{"formula": "trigonal Ti2TaAlC2", "sg": "P-3m1", "xc": "PET-OMat-S (machine-learned potential)", "B_0 [GPa]": 169}
{"formula": "Ba2CuTe2F2", "sg": "P-4m2", "xc": "r2SCAN+rVV10", "B_0 [GPa]": 49}
{"formula": "trigonal CsLiReBr6", "sg": "P-31c", "xc": "r2SCAN+rVV10", "m_h* (ab plane) [mₑ]": 6.4, "hole effective mass along the c axis [mₑ]": 17}
{"formula": "LaAlN2", "sg": "I-42d", "xc": "DFT-HSE06", "computed E_g [eV]": 3.27}
{"formula": "hexagonal Sc4InSiN2", "sg": "P-6m2", "xc": "DFT-r2SCAN", "optical absorption per unit volume of a small spherical particle in water between 400 and 700 nm [μm²/μm³]": 21, "optical absorption per unit volume of a small spherical particle in water between 700 and 1350 nm [μm²/μm³]": 4.9}
{"formula": "hexagonal La6InSn2", "sg": "P-62m", "xc": "DFT-r2SCAN", "mean atomic volume [A^3/atom]": 34.9}
{"formula": "trigonal Rh5Te8", "sg": "P-3m1", "case": "(0001) face", "xc": "r2SCAN+rVV10", "workfunction [eV]": 4.93}
{"formula": "rhombohedral In3NO3", "sg": "R-3m", "xc": "DFT-HSE06", "computed E_g [eV]": 1.36}
{"formula": "orthorhombic RbFe2Se3", "sg": "Cmcm", "xc": "r2SCAN+rVV10", "n-type DOS effective mass [mₑ]": 6.0, "N_C (300 K) [cm^-3]": 3.7e+20, "energy separation to the next conduction band of the same spin [eV]": 0.00, "effective mass of a hole (m*_h) [mₑ]": 1.5, "valence-band density-of-states effective mass [mₑ]": 2.1, "VB effective density of states at 300 K [cm^-3]": 7.7e+19}
{"formula": "triclinic CsSb2S4", "sg": "P-1", "case": "electron transport", "xc": "r2SCAN with spin–orbit coupling", "S at carrier concentration 1e+18 cm⁻³ and T = 300 K [uV/K]": -486, "S at carrier concentration 1e+19 cm⁻³ and T = 300 K [uV/K]": -290, "S at carrier concentration 1e+20 cm⁻³ and T = 300 K [uV/K]": -115}
{"formula": "tetragonal BaTiO3 (110)/BP (110) stack", "xc": "r2SCAN+rVV10", "ideal work of separation (W_sep) [J/m2]": 1.55, "d_min (film–substrate) [Å]": 1.45, "dipole-induced potential shift at the interface [eV]": -1.83}
{"formula": "tetragonal Sr2Zn4Ga3Ge", "sg": "P-4m2", "xc": "DFT-r2SCAN", "worst-axis ρ_0λ [×10⁻¹⁶ Ω m²]": 25.6}
{"formula": "P63/mmc C(0001) on Pnma Zr3N4(100)", "xc": "r2SCAN+rVV10", "d_min (film–substrate) [Å]": 3.07, "dipole-induced potential shift at the interface [eV]": -0.491}
{"formula": "orthorhombic SrMgAu2", "sg": "Pnma", "xc": "DFT-r2SCAN", "unscreened free-electron (Drude) plasma energy [eV]": 3.65, "lowest principal unscreened plasma frequency [eV]": 3.14, "ħω of the lowest plasmon [eV]": 8.29, "localized surface plasmon resonance quality factor −ε_1/ε_2 at 633 nm": 0.91, "solar energy absorption of an opaque layer [%]": 33, "luminous transmittance T_lum for a 10 nm thin film [%]": 40}
{"formula": "tetragonal NiPt", "sg": "I4/mmm", "observed": "NiPt (disordered, Fm-3m): saturation moment per atom 0.25 μB (disordered, vibrating sample magnetometer)", "xc": "r2SCAN with spin–orbit coupling", "spin-only saturation magnetization μ₀M_s [T]": 0.51}
{"formula": "hexagonal AlTaN2", "sg": "P6_3/mmc", "xc": "DFT-r2SCAN", "mean atomic volume [A^3/atom]": 9.5}